Calculations on Ta4GaC2P (P-6m2) with GGA-PBEsol yield a unit cell volume (Z = 1) of 109.1 Å³.
Calculations on CsNaPdP$_2$ (Cmcm) with r2SCAN+rVV10 yield a unit cell volume (Z = 4) of 496.8 Å³ and a volume per atom of 24.84 Å³.